DFT results

* cubic FeAc2LiO6 (Fm-3m): r²SCAN+U number of 3d electrons per iron atom in filled states 5.6, Fe 3d-band center vs. VBM (occupied states) -5.31 eV, number of 6d electrons per actinium atom in filled states 1.0, Ac 6d-band center vs. VBM (occupied states) -2.43 eV, number of 5f electrons per actinium atom in filled states 0.4, Ac 5f-band center vs. VBM (occupied states) -2.07 eV
* monoclinic ordered GeTe0.5S0.5 (001) surface (P21/m), top layer S, then Ge, from the bulk band edges: HSE06 surface electron affinity χ 4.07 eV
* CaGd2Po4 (P2/m): r²SCAN+rVV10 shifted to the HSE06 gap computed onset energy in excess of the band gap E_g 0.81 eV, threshold energy for direct absorption of 10 per micrometer 2.14 eV, absorption coefficient at 589 nm from direct transitions 6.4 per μm, maximum theoretical PV efficiency for a 0.5-micrometer-thick absorber (direct absorption only) 13.2 %
* monoclinic BaGe3Se4 (Pm): r²SCAN+rVV10 shifted to the HSE06 gap computed onset energy in excess of the band gap E_g 0.09 eV, threshold energy for direct absorption of 10 per micrometer 1.85 eV, absorption coefficient at 589 nm from direct transitions 13 per μm, maximum theoretical PV efficiency for a 0.5-micrometer-thick absorber (direct absorption only) 29.3 %
* CaMn3O4 (P63mc): r2SCAN formation energy -2.18 eV atom⁻¹
* monoclinic CdCu2GeTeSe3 (Cm): r²SCAN+rVV10 average Cu vibrational frequency ω_av 121 cm⁻¹, average Cd vibrational frequency ω_av 96 cm⁻¹, average Ge vibrational frequency ω_av 187 cm⁻¹, average Te vibrational frequency ω_av 120 cm⁻¹, average Se vibrational frequency ω_av 155 cm⁻¹
* Zr3RuZn2 (P-3m1), 99Ru Mössbauer spectrum: r2SCAN isomer shift at Ru nuclei with respect to a metallic Ru absorber 0.12 mm/s, Ru quadrupole interaction eQV_zz 0.11 mm/s, zz component of the Ru electric-field-gradient tensor in its principal axis system 1.40 ×10²¹ V/m², η of the EFG at Ru 0.00
* trigonal ordered MoSe0.25Te1.75 (P3m1), -3.6% (0001) biaxial strain: LDA computed smallest valence-to-conduction band gap at the same k-point 0.758 eV
* orthorhombic ordered AlAs0.25Sb0.75 (Pmm2): PBEsol formation energy -0.18 eV atom⁻¹
* tetragonal IrMn2S4 (P4122): r2SCAN in-plane electron effective mass m*_ab 2.2 m₀, electron effective mass along [001] 1.6 m₀
* tetragonal SrAu5Si2Bi (P4/mmm): r2SCAN real part of the relative permittivity at 633 nm 0.97, imaginary part of the dielectric function at 633 nm 30
* monoclinic GeIrSe (P21), arsenic-on-selenium substitution, 2a site (0.15, 0.75, 0.62), most favorable growth conditions for the defect: r²SCAN with HSE06 band edges formation energy E_f of the defect with charge 0 for a Fermi level at the top of the valence band 1.26 eV, formation energy E_f of the defect with charge -1 for a Fermi level at the top of the valence band 1.27 eV